First-principles data

(001) CuCo$_2$As$_2$O$_8$ surface (P$\bar{1}$), 12.4 Å thick layer
functional: HISS
remark: doubtful: it includes the strain energy of another functional's geometry
surface energy: 0.4 J/m²

CaY2Ag2 (P4/mbm)
functional: DFT-r2SCAN
field gradient Vzz (Ag): -6.52 ×10²¹ V/m²
field gradient's asymmetry (Ag): 0.76

amorphous 77.3ZrO2·22.7Al2O3
functional: r²SCAN+rVV10
remark: a learned potential made the glass
mean Born charge (Al): 2.99 e
mean Born charge (O): -2.34 e
mean Born charge (Zr): 4.97 e

Ti$_3$TaIn$_2$N$_2$ (P3m1)
functional: DFT-r2SCAN
energy of formation: -1.1 eV per atom

amorphous Si$_{34.1}$Ba$_{8.5}$O$_{18.3}$N$_{39}$
functional: r²SCAN+rVV10
remark: a learned potential made the glass
density: 3.549 g/cm³
Young's modulus: 117.823 GPa
mean coordination of the cations: 4.681
mean bond length: 2.096 Å
formation energy: -1.723 eV/atom

Zn2CrS4 (P1)
functional: rev-vdW-DF2
remark: not the ground state
net moment: 0.1 μB per atom

Ti4RuAu (P4/mmm)
functional: AM05
remark: doubtful: it includes the strain energy of another functional's geometry
energy of formation: -0.4 eV per atom

HoMg (110) (Pm$\bar{3}$m) on PdS (101) (P4$_2$/m)
functional: r²SCAN+rVV10
shortest distance across: 2.42 Å

K3Cu2O4 (Cmcm), at 300 K
functional: DFT-r2SCAN
frequency below which heat is carried (50%): 60 cm-1
frequency below which heat is carried (90%): 287 cm-1

Ca2Cu3Zn (R-3m)
functional: SevenNet-0 (machine-learned potential)
shear modulus (Hill average): 11.80 GPa
Young's modulus (Hill average): 33.21 GPa
elastic constant C11: 76.91 GPa
elastic constant C12: 52.19 GPa
elastic constant C13: 50.81 GPa
elastic constant C33: 75.38 GPa

Au$_7$In$_3$ (P$\bar{3}$c1)
functional: DFT-r2SCAN
interband ε2 (0.5 eV): 93
interband ε2 (0.75 eV): 51
interband ε2 (1 eV): 50
interband ε2 (1.25 eV): 42
interband ε2 (1.5 eV): 34
interband ε2 (2 eV): 23

GdFe$_6$Ga$_6$ (Immm)
functional: DFT-r2SCAN
nearest neighbours (Fe–Fe): 2.50 Å
nearest neighbours (Fe–Ga): 2.54 Å
nearest neighbours (Gd–Ga): 2.88 Å